ordered FrAuSe0.75S0.25 (Imm2, No. 44) was studied in r²SCAN, where its mean electronic relative permittivity equals 4.282 and its long-wavelength refractive index (mean over directions) equals 2.069.
Within PBEsol, Cs2S2O5 (P1, No. 1) is found to have a mean electronic relative permittivity of 2.480 and a long-wavelength refractive index (mean over directions) of 1.575.
Li2V2SeS5 (P1) was studied in PBEsol (remark: doubtful: it relaxed to a cell whose proportions differ from the given one's by over 8%), where its mean electronic relative permittivity equals 7.826 and its long-wavelength refractive index (mean over directions) equals 2.797.
ordered Mg0.25Cd0.25Zn0.5O (R3m, No. 160) was studied in N12 (remark: doubtful), where its mean electronic relative permittivity equals 4.634 and its long-wavelength refractive index (mean over directions) equals 2.153.
Within PBEsol, ordered NaLaSe0.5S1.5 (Cm, No. 8) is found to have a mean electronic relative permittivity of 5.546 and a long-wavelength refractive index (mean over directions) of 2.355.
Within r²SCAN, Cs3KAg2P2 (Pm) (remark: doubtful) is found to have a mean electronic relative permittivity of 6.018 and a long-wavelength refractive index (mean over directions) of 2.453.